Mg9PdSi10P20 (space group #82) by r²SCAN => cell volume 1644 Å³, number of formula units Z 2
B3AlP2As2 (space group #8) by GFN1-xTB (tight binding) => conventional cell volume 233.4 Å³, number of formula units Z 2
scandium aluminum nitride (ScAlN2) (space group #166) by GGA-PBE => volume of the unit cell (hexagonal axes) 119.8 Å³, number of formula units Z 3
ZnCdHg2SeTe3 (space group #25) by r²SCAN => unit cell volume 255.4 Å³, number of formula units Z 1
RbY2AsTe2 (space group #194) by r²SCAN+rVV10 => cell volume V (12 atoms) 383.9 Å³, volume per atom 31.99 Å³
Ba3Se (space group R-3m) by r²SCAN+rVV10 => cell volume V (hexagonal axes, Z = 3) 636.0 Å³, volume per atom 53.00 Å³
Cd2ZnSeTe2 (space group #156) by GGA-PBE => conventional cell volume (Z = 1) 193.0 Å³, volume per atom 32.17 Å³
WAu3 intermetallic (space group #194) by r²SCAN => volume of the unit cell 136.2 Å³, number of formula units Z 2